DFT results

With PET-OMat-S (machine-learned potential), we obtain for BaMnO$_{4}$Pb (I4mm) a conventional cell volume of 209.1 Å³ and a number of atoms in the cell of 14.
Calculations on Ba2Ca2Hg2AsPBi2 (Cm) with SOGGA yield a conventional cell volume (20 atoms) of 592.6 Å³ and a volume per atom of 29.63 Å³.